tetradymite-type Sb2SeTe2, ultrathin sheet, 1L
functional: LDA
cleavage energy Ecl: 0.31 J/m²

monoclinic Cs3GdI2Cl4 (space group #15)
functional: PBE
volume per atom: 49.4 Å³/atom